rhombohedral NaBa3RuO6 (R-3c, #167) by HSE06 → calculated Eg (direct) 2.95 eV